DFT results

Q: What does r2SCAN+rVV10 shifted to the HSE06 gap give for CeAgBr6 [P-1]?
A: The refractive index extrapolated to infinite wavelength is 3.33, the ε_∞ is 11.1, the real refractive index (589 nm) is 1.90, the birefringence in the long-wavelength limit is 2.574, the double refraction for 589 nm light is 1.315 and the lowest photon energy with direct absorption coefficient α_dir ≥ 1 μm⁻¹ is 1.01 eV.

Task: estimate the DFT-PBEsol result for Co2ScLaC2 [P-4m2].
Answer: density 6.23 g/cm³ and density of states at the Fermi level 0.66 per eV per atom

Q: What does r2SCAN+U+rVV10 give for Ge2VI6 [C2/m]?
A: The magnitude of m_s(V) with SOC is 2.70 μB and the total m_s (with SOC) is 3.00 μB per formula unit.

Task: estimate the DFT-PBEsol result for Mg2Sc2Cu [I4/mmm].
Answer: volume per atom 20 Å^3/atom

Task: estimate the r2SCAN+U result for K2CuNpO6 [I4/m].
Answer: energy relative to the most stable decomposition products 73 meV atom⁻¹

Task: estimate the BEEF-vdW result for GaAl4Pt [P4/mmm].
Answer: DOS within ~0.2 eV of E_F 0.264 states/eV per atom

Q: What does GW (G0W0@r2SCAN) give for Ga2PbO4 [Ama2]?
A: The calculated band gap E_g is 5.6 eV.

Task: estimate the DFT-r2SCAN result for Sn4Pd3Ba2Ge [P-4m2].
Answer: imaginary part of the interband dielectric function at 0.5 eV 72, imaginary part of the interband dielectric function at 0.75 eV 47, imaginary part of the interband dielectric function at 1 eV 44, imaginary part of the interband dielectric function at 1.25 eV 31, imaginary part of the interband dielectric function at 1.5 eV 19 and imaginary part of the interband dielectric function at 2 eV 12

Q: What does HSE03 give for SnPu3 [P4mm] (ε_biax = +1.5% in the (100) plane) (remark: doubtful: the cells may be in different spin or electronic states, so their differences needn't come from the stated change)?
A: The DOS within ~0.4 eV of E_F is 0.720 states/eV per atom.

Task: estimate the r2SCAN + SOC result for conduction electrons in NbNaS2 [P6_3/mmc] (remark: The undoped crystal's own electrons and holes change the coefficient by 10 μV/K or more up to 10¹⁹ per cm³ at 900 K, and the second set's often at heavier doping and lower temperature too. Those values hang on the gap, and on giving electrons and holes the same relaxation time. r2SCAN usually makes a gap too narrow. HSE06 gives these bands a gap of 1.12 eV).
Answer: (S²σ/τ)_max at T = 600 K 58 ×10¹⁰ W/(m K² s) and (S²σ/τ)_max at T = 900 K 87 ×10¹⁰ W/(m K² s)

Q: What does r2SCAN+rVV10 give for SnPdSe3 [C2/m] (temperature: 600 K)?
A: The median mean free path Λ of thermal energy carriers is 13 nm, the median group velocity v_g of the heat carriers is 1.9 km/s and the κ-weighted median phonon relaxation time is 6.1 ps.

Q: What does r2SCAN+rVV10 give for SnIrSe3 [P21/m]?
A: The average Sn Bader charge is 1.01 e, the average Ir Bader charge is 0.25 e and the average Se Bader charge is -0.42 e.